a-Zr₆₇Y₃₃
functional: DFT (r2SCAN)
remark: a learned potential made the glass; some cells are partly ordered
electronic density of states at the Fermi energy: 1.2 per eV per atom
bare electronic specific heat coefficient: 3.4 ×10⁻⁴ k_B/K per atom

Ce₄CI₂BrCl₂ (space group No. 12)
functional: r2SCAN+U
DOS at EF: 0.40 per eV per atom
bare Sommerfeld coefficient: 9.5 mJ/(mol K²)
D_calc: 5.15 g/cm^3
DOS at the Fermi level (SOC included): 0.45 per eV per atom

a-Ni₅₉Al₂₂Nb₁₂W₇
functional: DFT (r2SCAN)
remark: a learned potential made the glass; some cells are partly ordered
electronic density of states at the Fermi energy: 0.69 per eV per atom
bare electronic specific heat coefficient: 1.9 ×10⁻⁴ k_B/K per atom

a-W₆₁Ni₃₉
functional: DFT (r2SCAN)
remark: a learned potential made the glass; some cells are partly ordered
electronic density of states at the Fermi energy: 0.80 per eV per atom
bare electronic specific heat coefficient: 2.3 ×10⁻⁴ k_B/K per atom